Computed values

Task: estimate the r2SCAN+rVV10 result for RbHoSnTe3 (P21/m).
Answer: unit cell volume 453.1 Å³ and number of formula units Z 2